Simulation summary

Pd$_{5}$Zn$_{2}$Sb (space group Fmm2, orthorhombic) / r2SCAN / principal component of the electric field gradient at the zinc site: -2.50 ×10²¹ V/m² / Zn quadrupolar asymmetry parameter η$_{Q}$: 0.39 / magnitude of C$_{Q}$(Zn): 7.37 MHz / highest nuclear quadrupole resonance frequency of zinc: 2.15 MHz / principal component of the electric field gradient at the antimony site: 1.02 ×10²¹ V/m² / Sb quadrupolar asymmetry parameter η$_{Q}$: 0.91